| Compound | Space group | Theory | Remark | Result |
|---|---|---|---|---|
| Na$_3$SeH | Pm-3m | r2SCANh | - | unit-cell volume 90.30 Å³; number of formula units Z 1; volume per atom 18.06 Å³ |
| MnGeO$_3$ | Pbca | revPBE+D3 | D3 may have made this false | unit-cell volume 983.2 Å³; number of atoms in the cell 80 |
| Sr$_4$O$_3$F$_2$ | C2/m | r²SCAN | - | unit-cell volume (Z = 2) 340.8 Å³; volume per atom 18.94 Å³ |
| PbBaH$_4$ | P-6m2 | PET-OMat-S (machine-learned potential) | - | unit-cell volume 89.62 Å³; number of atoms in the cell 6; volume per atom 14.94 Å³ |
| LiMnAs | P4/nmm | r2SCAN+rVV10 | - | unit-cell volume 102.6 Å³; number of formula units Z 2 |
| RbKCa2P2 | P4/nmm | r2SCAN+rVV10 | - | unit-cell volume 379.0 Å³; number of atoms in the cell 12 |
| Bi$_5$Ba$_2$As | Cm | GGA-PBEsol | - | unit-cell volume (Z = 2) 555.0 Å³ |
| Rb2Li2ZrTe4 | C222 | GGA-PBEsol | - | unit-cell volume 621.3 Å³; number of atoms in the cell 18; volume per atom 34.52 Å³ |
| In$_2$LuRbI$_6$ | R3 | MACE-MPA-0 (machine-learned potential) | - | unit-cell volume (hexagonal axes, Z = 3) 1502 Å³; volume per atom 50.08 Å³ |
| MnVHf | Imma | GGA-PBE | - | unit-cell volume (12 atoms) 182.4 Å³ |
| NbHfSrNaO$_6$ | F-43m | r²SCAN | - | unit-cell volume 524.1 Å³; number of formula units Z 4; volume per atom 13.10 Å³ |
| CuIn | R-3m | GGA-PBEsol | - | unit-cell volume (hexagonal axes, 6 atoms) 104.1 Å³ |
| NaZn2GaTe4 | I-42m | r²SCAN | - | unit-cell volume (Z = 2) 502.2 Å³ |
| Ta2CN | P3m1 | GGA-PBEsol | - | unit-cell volume 53.09 Å³; number of formula units Z 1 |
| LiZnPO4 | Cc | HSE | - | unit-cell volume (Z = 32) 2724 Å³ |
| Co$_3$Zr$_3$GeSi$_2$ | P-62m | GGA-PBE | - | unit-cell volume (Z = 1) 136.0 Å³ |
| Cs2Na2SeTe | P4mm | r2SCAN+D3(BJ) | - | unit-cell volume (6 atoms) 216.8 Å³ |
| AlCuIrTi | F-43m | r2SCAN+rVV10 | - | unit-cell volume (Z = 4) 220.9 Å³ |
| Sn$_7$RhZn$_8$Cu$_8$Ag$_8$Se$_{32}$ | C2 | r2SCAN+rVV10 | - | unit-cell volume 3069 Å³; number of atoms in the cell 128 |
| ZrRhPtZn | I-4m2 | r²SCAN | - | unit-cell volume (Z = 2) 126.2 Å³ |
| TiMo3N2 | Imm2 | r²SCAN | - | unit-cell volume 143.1 Å³; number of formula units Z 2 |
| monoclinic ZrO2 | P21/c | r²SCAN | - | unit-cell volume 141.7 Å³; number of formula units Z 4 |
| W$_4$Ag$_6$S$_{11}$ | P2$_1$/m | r²SCAN | - | unit-cell volume (42 atoms) 922.7 Å³; volume per atom 21.97 Å³ |
| Ga$_4$Ag$_2$PdBa | R-3m | r²SCAN | - | unit-cell volume (hexagonal axes, 24 atoms) 496.9 Å³ |